DFT results

(101)-oriented tetragonal double perovskite Sr2GaSbO6 surface, outermost layer half a layer of Ga, subsurface O | DFT-r2SCAN | E_surf 1.51 J/m²
(001)-oriented Al39AsP40 surface (space group Cm) | DFT-r2SCAN | E_surf 1.12 J/m²
(010)-oriented MgCuZn surface (space group Imma) | DFT-r2SCAN | E_surf 1.43 J/m²
(10-10)-oriented KNaTi2Te4 surface (space group P-3m1) | DFT-r2SCAN | E_surf 0.30 J/m²
YScCu2O4 (space group P-3m1), (11-20) surface, 8.4 Å film | r2SCAN+rVV10 | E_surf 1.21 J/m²
V2BC (space group Cmcm), (111) surface | DFT-PBEsol | E_surf 2.56 J/m²
(110)-oriented CsCl-type HfRh surface, outermost layer HfRh, subsurface HfRh | DFT-r2SCAN | E_surf 1.56 J/m²
(0001)-oriented NaLi3BaB6O12 surface (space group R-3), outermost layer Ba, subsurface 3 O | DFT-r2SCAN | E_surf 0.61 J/m²
(010)-oriented Sc3Sb2Se surface (space group Immm) | r2SCAN+rVV10 | E_surf 0.70 J/m²
V4ZnAlC2 (space group P-6m2), (11-20) surface, 5.8 Å film | PET-OMat-S (machine-learned potential) | E_surf 2.67 J/m²
(100)-oriented BiTaO4 surface (space group Pbcn) | r2SCAN+rVV10 | E_surf 0.73 J/m²
(001)-oriented CaGd5Y2N8 surface (space group I4/mmm) | DFT-r2SCAN | E_surf 1.02 J/m²